{"formula": "Ca2Mg6Ge3", "sg": "P-62m", "xc": "DFT (r2SCAN)", "average Bader volume per Ca atom [Å^3]": 16.4, "average Bader volume per Mg atom [Å^3]": 9.9, "average Bader volume per Ge atom [Å^3]": 50.6}
{"formula": "Zn3Ga2Sn", "sg": "C2/m", "xc": "DFT (r2SCAN)", "average Bader volume per Zn atom [Å^3]": 15.3, "average Bader volume per Ga atom [Å^3]": 19.3, "average Bader volume per Sn atom [Å^3]": 26.3}
{"formula": "La3Cu2Zn2P4", "sg": "P-3m1", "xc": "DFT (r2SCAN)", "average Bader volume per La atom [Å^3]": 22.2, "average Bader volume per Cu atom [Å^3]": 15.6, "average Bader volume per Zn atom [Å^3]": 13.9, "average Bader volume per P atom [Å^3]": 23.5}
{"formula": "CaZn6Ga2", "sg": "P4/mmm", "xc": "DFT (r2SCAN)", "average Bader volume per Ca atom [Å^3]": 14.2, "average Bader volume per Zn atom [Å^3]": 15.7, "average Bader volume per Ga atom [Å^3]": 21.0}
{"formula": "Sr3WN3", "sg": "Cmcm", "xc": "DFT (r2SCAN)", "average Bader volume per Sr atom [Å^3]": 19.0, "average Bader volume per W atom [Å^3]": 23.2, "average Bader volume per N atom [Å^3]": 18.9}
{"formula": "BaMg2Zn2Ge2", "sg": "R-3m", "xc": "DFT (r2SCAN)", "average Bader volume per Ba atom [Å^3]": 29.6, "average Bader volume per Mg atom [Å^3]": 6.4, "average Bader volume per Zn atom [Å^3]": 21.6, "average Bader volume per Ge atom [Å^3]": 33.5}
{"formula": "C4H6Cl4N2Zr", "sg": "P2_1/c", "xc": "r2SCAN+rVV10", "average Bader volume per Zr atom [Å^3]": 11.4, "average Bader volume per C atom [Å^3]": 9.8, "average Bader volume per N atom [Å^3]": 19.2, "average Bader volume per H atom [Å^3]": 5.8, "average Bader volume per Cl atom [Å^3]": 32.9}
{"formula": "Fe2CoPt5", "sg": "Pbam", "xc": "DFT (r2SCAN)", "average Bader volume per Fe atom [Å^3]": 9.6, "average Bader volume per Co atom [Å^3]": 10.3, "average Bader volume per Pt atom [Å^3]": 16.8}
{"formula": "V2CrGe", "sg": "P4_2/mmc", "xc": "DFT (r2SCAN)", "average Bader volume per V atom [Å^3]": 11.1, "average Bader volume per Cr atom [Å^3]": 12.2, "average Bader volume per Ge atom [Å^3]": 17.4}
{"formula": "Rh4ZnSi2", "sg": "P4/mmm", "xc": "DFT (r2SCAN)", "average Bader volume per Rh atom [Å^3]": 16.4, "average Bader volume per Zn atom [Å^3]": 9.0, "average Bader volume per Si atom [Å^3]": 10.0}
{"formula": "IrPdPt2", "sg": "P4/mmm", "xc": "DFT (r2SCAN)", "average Bader volume per Ir atom [Å^3]": 14.4, "average Bader volume per Pd atom [Å^3]": 14.2, "average Bader volume per Pt atom [Å^3]": 15.6}
{"formula": "Ni3Ga7", "sg": "Im-3m", "xc": "DFT (r2SCAN)", "average Bader volume per Ni atom [Å^3]": 13.6, "average Bader volume per Ga atom [Å^3]": 15.1}